{"compound": "AlZnNbSi", "space_group": "P4/nmm, #129", "method": "DFT (r2SCAN)", "net magnetic moment μ [Bohr magnetons per atom]": 0.00}
{"compound": "ReMoNb2S8", "space_group": "P3m1, #156", "method": "HSEsol", "maximum atom-resolved spin moment [μ_B]": 0.329}
{"compound": "BiY6O12", "space_group": "R-3, #148", "method": "DFT (r2SCAN)", "atomic volume [Å^3/atom]": 13.9}
{"compound": "zinc-blende CdTe", "space_group": "F-43m", "system": "Ag on Cd's site next to As on Te's site", "method": "hybrid DFT (HSE06)", "remark": "the host may rearrange around Ag_Cd–As_Te(0)", "binding energy of the complex (neutral pair from neutral constituents, energy cost of separating the pair) [eV]": 0.64}
{"compound": "CaCrO4(101) (I41/amd)/BaTiO3(110) (P4mm) junction", "method": "r2SCAN+rVV10 with HSE06 band edges", "VBO (CaCrO4 relative to BaTiO3) [eV]": -1.78, "CBO (CaCrO4 relative to BaTiO3) [eV]": -1.51}
{"compound": "Zn4SSe3", "space_group": "Amm2, #38", "system": "under uniaxial strain of -0.5% in the [010] direction", "method": "DFT (r2SCAN)", "hole effective mass mh* harmonically averaged over directions [m0]": 0.306, "strain energy per atom [meV per atom]": 0.174, "σ_uniaxial (tensile > 0) [GPa]": -0.452}
{"compound": "Cu4TiSc5", "space_group": "P4/mmm, #123", "method": "DFT (r2SCAN)", "net magnetic moment μ [Bohr magnetons per atom]": 0.00}
{"compound": "Na2TlAsBr6", "space_group": "R3", "method": "r2SCAN+rVV10", "mh* (ab plane) [m0]": 0.63, "effective hole mass along the crystallographic c axis [m0]": 0.61}
{"compound": "Si19C70H11 glass (density 2.460 g/cm³)", "method": "r2SCAN+rVV10", "remark": "a learned potential made the glass", "scalar pressure P [GPa]": 3.0}
{"compound": "Cu4AuRh", "space_group": "F-43m, #216", "method": "HISS", "softest optical mode frequency at q = 0 (negative if unstable) [cm-1]": 50.15}
{"compound": "Mo2SeS3", "space_group": "P3m1, #156", "system": "F substituting for S (F(S)), 1a (0, 0, 0.37)", "method": "hybrid DFT (HSE06)", "remark": "further charges may be stable", "E(+/0) - E_VBM [eV]": 0.72, "donor ionization energy (+/0) [eV]": 0.45}
{"compound": "IrCuGa", "space_group": "P-6m2", "method": "DFT (r2SCAN)", "absorption cross section per particle volume (C_abs/V) for a small sphere immersed in water, 400 to 700 nm [μm²/μm³]": 21, "absorption cross section per particle volume (C_abs/V) for a small sphere immersed in water, 700 to 1350 nm [μm²/μm³]": 6.2}
{"compound": "Pd2Sr3Ge4", "space_group": "C2/m, #12", "system": "(001) surface plane, film thickness 17.5 Å", "method": "DFT (r2SCAN)", "γ_surf [J/m²]": 0.82}
{"compound": "C13H10N2O6S", "space_group": "P-1, #2", "method": "r2SCAN+rVV10", "effective mass of electrons at an angle of 4° to the crystallographic b axis [m0]": 2.7, "mn* at 11° to the bc-plane normal [m0]": 11}
{"compound": "PtCoAs", "space_group": "P4/nmm, #129", "method": "DFT-PBEsol", "density of electronic states g(E) within roughly 0.2 eV on either side of the Fermi level [states/eV per atom]": 0.273}
{"compound": "triiron tetraselenide (Fe3Se4)", "space_group": "C2/m, #12", "method": "DFT (r2SCAN)", "ħω_p [eV]": 2.59, "root mean square (RMS) electron velocity on the Fermi surface [×10⁵ m/s]": 3.59, "product of resistivity and mean free path [×10⁻¹⁶ Ω m²]": 29.4, "lowest plasma frequency ωp [eV]": 0.27, "largest principal value of ωp [eV]": 3.26, "ρλ product along the best axis [×10⁻¹⁶ Ω m²]": 19.6}
{"compound": "SnZn8Au6", "space_group": "R-3, #148", "method": "DFT (r2SCAN)", "real part ε1 of the complex permittivity for 633 nm light": -13, "imaginary permittivity ε″ at 633 nm": 21}
{"compound": "Fe2OF3", "space_group": "Pmn21, #31", "method": "r2SCAN+U shifted to the HSE06 gap", "calculated optical absorption onset relative to Eg [eV]": 0.10, "threshold energy for direct absorption of 10 per micrometer [eV]": 3.30, "direct absorption coefficient at 589 nm [per μm]": 0.00, "theoretical maximum power conversion efficiency of a 0.5 μm thick solar cell from direct absorption [%]": 16.1}
{"compound": "Sr3BaSi2", "space_group": "Pmc21, #26", "method": "r2SCAN + SOC", "remark": "The undoped crystal's own electrons and holes change the coefficient by 10 μV/K or more up to 10¹⁹ per cm³ at 600 K and up to 10²⁰ at 900 K, and the second set's often at heavier doping and lower temperature too. Those values, of which some even have their sign reversed, hang on the gap, and on giving electrons and holes the same relaxation time. r2SCAN usually makes a gap too narrow. HSE06 gives these bands a gap of 0.56 eV", "intrinsic Scc(300 K) [uV/K]": -318, "intrinsic Scc(600 K) [uV/K]": -159, "intrinsic Scc(900 K) [uV/K]": -140}
{"compound": "TcAg3Cl7", "space_group": "Cm, #8", "method": "hybrid DFT (HSE06)", "calculated energy gap [eV]": 2.02}
{"compound": "W3Se4S2", "space_group": "P-6m2, #187", "system": "excess electron self-trapped as a small polaron", "method": "r2SCAN+rVV10", "remark": "The perfect crystal gains by a distortion that a defect or a carrier set off in another calculation, so it is probably unstable at 0 K, and these numbers are for the undistorted form; no self-trapped carrier was found", "stabilisation energy of the self-trapped state [eV]": 0.00}
{"compound": "MoW2", "space_group": "I4/mmm, #139", "method": "DFT (r2SCAN)", "electronic density of states N(EF) with SO coupling [per eV per atom]": 0.42}
{"compound": "Si13Sb24Te63 glass", "method": "r2SCAN+rVV10", "remark": "a learned potential made the glass", "mass density (ρ) [g/cm^3]": 5.261, "tensile modulus [GPa]": 18.905, "mean coordination number": 2.600, "mean nearest-neighbour bond distance [Å]": 2.745, "energy of formation from the elements [eV atom⁻¹]": 0.004}
{"compound": "MgAg2SiS4", "space_group": "Pc, #7", "method": "r2SCANh, of the electrons alone, at long wavelengths", "birefringence Δn": 0.061, "refractive index n": 2.218}
{"compound": "KLi2AgI4", "space_group": "I-42m", "method": "r2SCAN+rVV10", "mh* (ab plane) [m0]": 4.5, "effective hole mass along the crystallographic c axis [m0]": 2.5}
{"compound": "Pd3Co6C", "space_group": "P63/mmc, #194", "method": "DFT (r2SCAN)", "maximum local magnetic moment [μ_B]": 2.13, "volume magnetization μ0M [T]": 1.16, "absolute DOS spin polarization at EF [%]": 43, "energy gain of the FM state over the most stable alternative spin configuration [meV per magnetic atom]": 5}
{"compound": "Y4GeSiS2", "space_group": "I-4m2, #119", "method": "DFT (r2SCAN)", "unscreened Drude plasma frequency ħω_p [eV]": 2.02, "lowest plasmon excitation energy [eV]": 16.50, "percentage of solar radiation absorbed by an opaque slab [%]": 60, "VLT (10 nm film) [%]": 43, "width of the hyperbolic frequency range [eV]": 0.00, "interband ε2 averaged over 800–2500 nm": 16}
{"compound": "Zn2Ca3P4", "space_group": "C2/m, #12", "method": "DFT (r2SCAN)", "calcium phonon band centre [cm-1]": 172, "zinc phonon band centre [cm-1]": 141, "phosphorus phonon band centre [cm-1]": 242}
{"compound": "AlPdSr", "space_group": "Pbcm, #57", "method": "DFT (r2SCAN)", "magnitude of the Pd quadrupole coupling constant [MHz]": 142, "highest Pd NQR frequency [MHz]": 42.7, "principal component of the electric field gradient at the aluminum site [×10²¹ V/m²]": -2.21, "aluminum electric field gradient (EFG) asymmetry parameter": 0.31, "magnitude of the Al quadrupole coupling constant [MHz]": 7.83, "highest Al NQR frequency [MHz]": 2.31}
{"compound": "FeNi2Zn", "space_group": "Pmmm", "method": "DFT (r2SCAN)", "N(EF) [per eV per atom]": 0.52}
{"compound": "zinc telluride (ZnTe)", "space_group": "P6222, #180", "system": "interstitial H (H(i))", "method": "the study of a defect (r2SCAN+rVV10, against HSE06's band edges)", "defect formation energy at mid-gap under the most favorable growth conditions [eV]": 1.94, "formation energy of H_i⁺ at the VBM [eV]": 1.22}
{"compound": "BaCaSn", "space_group": "Pnma", "method": "r2SCAN + SOC", "remark": "The undoped crystal's own electrons and holes change the coefficient by 10 μV/K or more up to 10¹⁹ per cm³ at 600 K and up to 10²⁰ at 900 K, and the second set's often at heavier doping and lower temperature too. Those values, of which some even have their sign reversed, hang on the gap, and on giving electrons and holes the same relaxation time. r2SCAN usually makes a gap too narrow. HSE06 gives these bands a gap of 0.57 eV", "Seebeck coefficient S (undoped, DOS scattering, 300 K) [uV/K]": -777, "Seebeck coefficient S (undoped, DOS scattering, 600 K) [uV/K]": -399, "Seebeck coefficient S (undoped, DOS scattering, 900 K) [uV/K]": -271}